DFT results

At the DFT-r2SCAN level, Sm$_3$Co$_4$Ge$_{13}$ [Pm-3n] shows a states at the Fermi level of 0.29 per eV per atom. At the DFT-r2SCAN level, Sc$_3$GaCN [P-3m1] shows a states at the Fermi level of 0.44 per eV per atom. At the DFT-r2SCAN level, Sc$_2$Al$_3$Si$_2$ [C2/m] shows a states at the Fermi level of 0.28 per eV per atom. At the DFT-r2SCAN level, HfV$_4$Mo$_5$ [P4/mmm] shows a states at the Fermi level of 0.88 per eV per atom. According to DFT-r2SCAN, Sc6MgCo2 [Immm] has a states at the Fermi level of 1.14 per eV per atom. According to DFT-r2SCAN, BaAg$_2$Au$_2$ [I4/mmm] has a states at the Fermi level of 0.34 per eV per atom. According to DFT-r2SCAN, Mg$_3$Pd$_2$CuIn$_3$ [P-62m] has a states at the Fermi level of 0.33 per eV per atom. According to DFT-r2SCAN, Ag$_2$Cr$_2$RhS$_6$ [C2/m] has a states at the Fermi level of 0.13 per eV per atom. At the DFT-r2SCAN level, Sc5PdAu4 [P4/mmm] shows a states at the Fermi level of 0.59 per eV per atom. According to DFT-r2SCAN, Nb2Al [P42/mnm] has a states at the Fermi level of 0.61 per eV per atom. At the DFT-r2SCAN level, Ca$_2$Pt$_3$ZnSi$_4$ [P-4m2] shows a states at the Fermi level of 0.35 per eV per atom. According to DFT-r2SCAN, VNiGa [I4mm] has a states at the Fermi level of 0.71 per eV per atom. At the DFT-r2SCAN level, LiBa$_3$PtO$_6$ [R-3c] shows a states at the Fermi level of 0.59 per eV per atom. At the DFT-r2SCAN level, Y3SnS2 [Immm] shows a states at the Fermi level of 0.31 per eV per atom. At the DFT-r2SCAN level, LiBaHgF6 [P312] shows a states at the Fermi level of 0.79 per eV per atom. At the DFT-r2SCAN level, Ti4WIr3 [I4/mmm] shows a states at the Fermi level of 0.49 per eV per atom. At the DFT-r2SCAN level, Ni$_4$Pt$_3$ [Immm] shows a states at the Fermi level of 1.02 per eV per atom. According to DFT-r2SCAN, Pr3Ir4Ge13 [Pm-3n] has a states at the Fermi level of 0.38 per eV per atom. According to DFT-r2SCAN, La$_2$Ag$_4$Zn$_3$Ga [P-4m2] has a states at the Fermi level of 0.68 per eV per atom. According to DFT-r2SCAN, Ca3AgIn3Si2 [P-62m] has a states at the Fermi level of 0.18 per eV per atom. At the DFT-r2SCAN level, HfTi3Zn2 [P4mm] shows a states at the Fermi level of 0.89 per eV per atom. According to DFT-r2SCAN, Rh$_2$TiIn [P4/mmm] has a states at the Fermi level of 0.58 per eV per atom. According to DFT-r2SCAN, LaNi2RuB [P4/mmm] has a states at the Fermi level of 0.26 per eV per atom. According to DFT-r2SCAN, Ti$_5$Rh$_6$Sn [Immm] has a states at the Fermi level of 0.50 per eV per atom. According to DFT-r2SCAN, Zr2SiAs3 [P-4m2] has a states at the Fermi level of 0.26 per eV per atom. According to DFT-r2SCAN, EuCuIn$_4$ [Cmcm] has a states at the Fermi level of 0.34 per eV per atom. At the DFT-r2SCAN level, CoNi$_2$Rh [I-4m2] shows a states at the Fermi level of 0.82 per eV per atom. According to DFT-r2SCAN, NbCuSi [P4/nmm] has a states at the Fermi level of 0.15 per eV per atom. At the DFT-r2SCAN level, Y2IrAgGa4 [Amm2] shows a states at the Fermi level of 0.38 per eV per atom. According to DFT-r2SCAN, Ca$_8$NiZn$_2$ [C2/m] has a states at the Fermi level of 0.74 per eV per atom. At the DFT-r2SCAN level, Hf$_3$C$_2$P [P6$_3$/mmc] shows a states at the Fermi level of 0.22 per eV per atom. According to DFT-r2SCAN, Fe$_{15}$Ge [Cmmm] has a states at the Fermi level of 0.50 per eV per atom.